Computed values

Crystal  Space group  Case  Method  Remark  Result
cobalt manganese titanium sulfide CoMn$_{2}$Ti$_{2}$S$_{8}$  No. 12  300 K  r²SCAN  metallic, and in good metals electrons carry most of the heat; the lattice part leaves out scattering by electrons, so may be too high  lattice thermal conductivity 2.6 W/(m K); isotopically pure lattice thermal conductivity 2.6 W/(m K); lattice thermal conductivity in 100 nm grains 2.1 W/(m K); lattice thermal diffusivity 1.2 mm²/s; isochoric heat capacity 2.13 MJ/(m³ K); heat capacity weighted anharmonic linewidth percent of frequency 3.4
barium lanthanum platinum oxide BaLa$_{2}$PtO$_{5}$  No. 127  600 K  r²SCAN  -  lattice thermal conductivity (a) 1.5 W/(m K); lattice thermal conductivity (b) 1.5 W/(m K); lattice thermal conductivity (c) 1.7 W/(m K)
yttrium bismuth telluride YBiTe$_{3}$  No. 160  600 K  r2SCAN+rVV10  -  lattice thermal conductivity (a) 1.4 W/(m K); lattice thermal conductivity (b) 1.4 W/(m K); lattice thermal conductivity (c) 0.48 W/(m K)
MgS  R3m  at 300 K  r²SCAN  -  lattice thermal conductivity 30 W/(m K); isotopically pure lattice thermal conductivity 31 W/(m K); lattice thermal conductivity in 100 nm grains 16 W/(m K); lattice thermal diffusivity 19 mm²/s; isochoric heat capacity 1.60 MJ/(m³ K); heat capacity weighted anharmonic linewidth percent of frequency 0.63
Cu$_{2}$Ge$_{2}$AsP$_{3}$  No. 5  300 K  r²SCAN  metallic, and in good metals electrons carry most of the heat; the lattice part leaves out scattering by electrons, so may be too high  lattice thermal conductivity (a) 17 W/(m K); lattice thermal conductivity (b) 13 W/(m K); lattice thermal conductivity (c) 16 W/(m K)
MgFe(CO$_{3}$)$_{2}$  No. 2  600 K  r2SCAN+U  -  lattice thermal conductivity 4.7 W/(m K); isotopically pure lattice thermal conductivity 4.8 W/(m K); lattice thermal conductivity in 100 nm grains 4.2 W/(m K); lattice thermal diffusivity 1.3 mm²/s; isochoric heat capacity 3.57 MJ/(m³ K); heat capacity weighted anharmonic linewidth percent of frequency 3.0
Mg14NiMnO16  Pmmm  at 300 K  r2SCAN+U  -  lattice thermal conductivity 30 W/(m K); isotopically pure lattice thermal conductivity 31 W/(m K); lattice thermal conductivity in 100 nm grains 13 W/(m K); lattice thermal diffusivity 8.9 mm²/s; isochoric heat capacity 3.31 MJ/(m³ K); heat capacity weighted anharmonic linewidth percent of frequency 0.86
Y3Mg2VS8  R-3m  at 600 K  r²SCAN  -  lattice thermal conductivity (a) 2.7 W/(m K); lattice thermal conductivity (b) 2.7 W/(m K); lattice thermal conductivity (c) 2.6 W/(m K)
RuTeSe  No. 198  300 K  r²SCAN  -  lattice thermal conductivity 15 W/(m K); isotopically pure lattice thermal conductivity 17 W/(m K); lattice thermal conductivity in 100 nm grains 8.6 W/(m K); lattice thermal diffusivity 7.7 mm²/s; isochoric heat capacity 1.94 MJ/(m³ K); heat capacity weighted anharmonic linewidth percent of frequency 0.21
barium lanthanum sulfide Ba$_{3}$LaS$_{4}$  No. 13  600 K  r2SCAN+rVV10  metallic, and in good metals electrons carry most of the heat; the lattice part leaves out scattering by electrons, so may be too high  lattice thermal conductivity 3.7 W/(m K); isotopically pure lattice thermal conductivity 3.7 W/(m K); lattice thermal conductivity in 100 nm grains 2.4 W/(m K); lattice thermal diffusivity 2.7 mm²/s; isochoric heat capacity 1.35 MJ/(m³ K); heat capacity weighted anharmonic linewidth percent of frequency 3.5
strontium zinc palladium fluoride SrZnPdF$_{6}$  No. 149  300 K  r²SCAN  -  lattice thermal conductivity 2.8 W/(m K); isotopically pure lattice thermal conductivity 2.8 W/(m K); lattice thermal conductivity in 100 nm grains 2.2 W/(m K); lattice thermal diffusivity 1.2 mm²/s; isochoric heat capacity 2.44 MJ/(m³ K); heat capacity weighted anharmonic linewidth percent of frequency 3.5
SrGeTeO6  P312  at 600 K  r²SCAN  -  lattice thermal conductivity (a) 6.0 W/(m K); lattice thermal conductivity (b) 6.0 W/(m K); lattice thermal conductivity (c) 2.8 W/(m K)
Sr$_{2}$GdCu$_{2}$RuO$_{8}$  No. 127  300 K  r²SCAN  metallic, and in good metals electrons carry most of the heat; the lattice part leaves out scattering by electrons, so may be too high  lattice thermal conductivity (a) 4.2 W/(m K); lattice thermal conductivity (b) 4.2 W/(m K); lattice thermal conductivity (c) 2.1 W/(m K)